First-principles data

Calculations on a-Se₀.₆As₀.₄ with HSE06 (remark: a learned potential made the glass) yield a calculated bandgap without tail states of 2.14 eV.
With HSE06, we obtain for a-As₃₂Ga₁₅Se₅₃ (remark: a learned potential made the glass) a calculated bandgap without tail states of 2.099 eV.